Computed values

At the r2SCAN+rVV10 level, stannite CuZn2InS4 (I-42m) shows a calculated Kane energy of the transition across the least direct gap of 3.46 eV.
According to DFT (r2SCAN), warwickite MgGaO(BO3) (gap: HSE06, wavelength: 589, thickness: 500) has a calculated Kane energy of the transition across the least direct gap of 1.15 eV.